ordered RuGe<sub>0.5</sub>Si<sub>0.5</sub> (space group P4/mmm, No. 123) by DFT-r2SCAN → minimum optical phonon frequency ω<sub>min</sub> at the Γ point (imaginary modes negative) 115.4 cm-1, basal-plane ρ<sub>e</sub>-ph at 300 K 4.605 μΩ-cm, phonon contribution to the c-axis resistivity at 300 K 6.067 μΩ-cm, dimensionless electron–phonon coupling λ<sub>el</sub>-ph 0.170, mean free path of electrons at 300 K 34.80 nm
MgAgSn (space group F-43m, No. 216) by TPSS → minimum optical phonon frequency ω<sub>min</sub> at the Γ point (imaginary modes negative) 138.3 cm-1
Zr<sub>2</sub>Ag (space group I4/mmm, No. 139), +1.5% biaxial strain parallel to (001) by DFT-PBEsol → minimum optical phonon frequency ω<sub>min</sub> at the Γ point (imaginary modes negative) 120.2 cm-1, basal-plane ρ<sub>e</sub>-ph at 300 K 29.37 μΩ-cm, phonon contribution to the c-axis resistivity at 300 K 23.64 μΩ-cm, dimensionless electron–phonon coupling λ<sub>el</sub>-ph 0.375, mean free path of electrons at 300 K 6.630 nm
ordered Ba<sub>0.875</sub>Ca<sub>0.125</sub>PbO<sub>3</sub> (space group Pm-3m, No. 221) by SevenNet-l3i5+D3(BJ) (machine-learned potential) → minimum optical phonon frequency ω<sub>min</sub> at the Γ point (imaginary modes negative) -159.4 cm-1
LaSCl (space group P4/nmm, No. 129) by DFT-PBEsol → minimum optical phonon frequency ω<sub>min</sub> at the Γ point (imaginary modes negative) 71.88 cm-1, lattice thermal conductivity at 300 K, averaged over x, y and z 3.121 W/(m K), lattice thermal conductivity perpendicular to the c axis at 300 K 3.365 W/(m K), lattice thermal conductivity κ<sub>L</sub> along c at 300 K 2.634 W/(m K), isotropic average of the lattice thermal conductivity tensor at 300 K in the absence of isotopic disorder 3.139 W/(m K)
hexagonal Li3P (space group P63/mmc), -2% biaxial strain in the (0001) plane by PBEsol+D3 → minimum optical phonon frequency ω<sub>min</sub> at the Γ point (imaginary modes negative) 132.0 cm-1
Ta<sub>3</sub>W<sub>3</sub>Al<sub>2</sub> (space group R32, No. 155) by DFT-r2SCAN → minimum optical phonon frequency ω<sub>min</sub> at the Γ point (imaginary modes negative) 57.78 cm-1
AlB2-type NbB<sub>2</sub> by DFT-PBE → minimum optical phonon frequency ω<sub>min</sub> at the Γ point (imaginary modes negative) 418.8 cm-1
CdBi<sub>2</sub>O<sub>6</sub> (space group P-31m, No. 162) by DFT-PBEsol → minimum optical phonon frequency ω<sub>min</sub> at the Γ point (imaginary modes negative) 57.10 cm-1
wurtzite SiC, pressure: 1.5 GPa by DFT-PBEsol → minimum optical phonon frequency ω<sub>min</sub> at the Γ point (imaginary modes negative) 251.8 cm-1, lattice thermal conductivity at 300 K, averaged over x, y and z 519.5 W/(m K), lattice thermal conductivity perpendicular to the c axis at 300 K 544.0 W/(m K), lattice thermal conductivity κ<sub>L</sub> along c at 300 K 470.6 W/(m K), isotropic average of the lattice thermal conductivity tensor at 300 K in the absence of isotopic disorder 590.3 W/(m K); vs measured: SiC (4H, P63mc): thermal conductivity 4.9 W/(cm K) (very high purity, lightly n-type); SiC (4H, P63mc) at ambient pressure: thermal conductivity 345 W/(m K) (single crystal, along c, 300 K, semi-insulating); SiC (6H, P63mc): thermal conductivity 4.9 W/(cm K) (single crystal, in the basal plane, 300 K, n-type, N impurity 1e17 per cm3, longitudinal heat flow)
MgB<sub>2</sub> (space group P6/mmm, No. 191), same cell size and shape as LuB<sub>2</sub> by DFT-PBEsol → minimum optical phonon frequency ω<sub>min</sub> at the Γ point (imaginary modes negative) 272.7 cm-1
cubic perovskite KMgCl<sub>3</sub> by PET-OMAD-S (machine-learned potential) → minimum optical phonon frequency ω<sub>min</sub> at the Γ point (imaginary modes negative) 53.55 cm-1
Ta2VN3 (space group P-62m) by DFT-PBEsol → minimum optical phonon frequency ω<sub>min</sub> at the Γ point (imaginary modes negative) 192.3 cm-1, basal-plane ρ<sub>e</sub>-ph at 300 K 19.95 μΩ-cm, phonon contribution to the c-axis resistivity at 300 K 23.27 μΩ-cm, mean free path of electrons at 300 K 14.94 nm
tetragonal YC2 (space group I4/mmm), -3% uniaxial strain along [001], other dimensions held by DFT-PBEsol → minimum optical phonon frequency ω<sub>min</sub> at the Γ point (imaginary modes negative) 330.1 cm-1
Ti<sub>2</sub>Cd (space group I4/mmm, No. 139), +1.6% biaxial strain parallel to (001) by DFT-PBEsol → minimum optical phonon frequency ω<sub>min</sub> at the Γ point (imaginary modes negative) 111.0 cm-1, basal-plane ρ<sub>e</sub>-ph at 300 K 43.07 μΩ-cm, phonon contribution to the c-axis resistivity at 300 K 41.69 μΩ-cm, dimensionless electron–phonon coupling λ<sub>el</sub>-ph 0.475, mean free path of electrons at 300 K 5.644 nm
TiMoCu2 (space group P-6m2) by DFT-PBEsol → minimum optical phonon frequency ω<sub>min</sub> at the Γ point (imaginary modes negative) 77.43 cm-1